Calculated properties

We ran HSE06 hybrid DFT on ytterbium(II) iodide (YbI2) in #62 and found that its theoretical electronic band gap is 3.20 eV.
We ran DFT (PBEsol) on Pt2Si in I4/mmm (-0.5% biaxial strain in the (001) plane) and found that its theoretical electronic band gap is 0.00 eV.
When YAuO2 in #194 is calculated with DFT (PBEsol), the theoretical electronic band gap is 2.62 eV.
We ran HSE06 hybrid DFT on RbLi2As in Pmmn and found that its theoretical electronic band gap is 1.25 eV.